First-principles data

When monoclinic NaCaYWO<sub>6</sub> (P2<sub>1</sub>, #4) is calculated with r2SCAN, the net moment per formula unit is 0.00 μB. We ran r2SCAN on LiTbP4O12 (lithium terbium polyphosphate) (C2/c) (remark: 4f moments left out) and found that its net moment per formula unit is 0.00 μB. When triclinic LiCo<sub>3</sub>FeS<sub>5</sub> (P1, #1) is calculated with r2SCANh, the net moment per formula unit is 1.0 μB. We ran r2SCAN on hexagonal Mg<sub>2</sub>Pt (P-62m, #189) and found that its net moment per formula unit is 0.00 μB. We ran PBE+U on cubic Eu<sub>3</sub>Ni<sub>6</sub>Si<sub>2</sub> (Im-3m, #229) (remark: other calculations of this phase find no net moment) and found that its net moment per formula unit is 21.77 μB. When orthorhombic Ni<sub>2</sub>CdIn<sub>8</sub> (Cmmm, #65) is calculated with r2SCAN, the net moment per formula unit is 0.00 μB. We ran r2SCAN on monoclinic HfSbTe (C2/m, #12) and found that its net moment per formula unit is 0.00 μB. When calcium ferrite-type NaV<sub>2</sub>O<sub>4</sub> is calculated with r2SCAN+U, the net moment per formula unit is 3.00 μB. When orthorhombic La<sub>3</sub>Rh (Cmcm, #63) is calculated with r2SCAN, the net moment per formula unit is 0.23 μB. When rhombohedral Ca<sub>2</sub>TiGeO<sub>6</sub> (R3, #146) is calculated with HSE06, the net moment per formula unit is 0.00 μB. When orthorhombic Rb<sub>2</sub>AlH<sub>5</sub> (Pnma, #62) is calculated with r2SCAN, the net moment per formula unit is 0.00 μB. When cubic BaLaAlTiO<sub>6</sub> (F-43m, #216) is calculated with r2SCAN, the net moment per formula unit is 0.00 μB.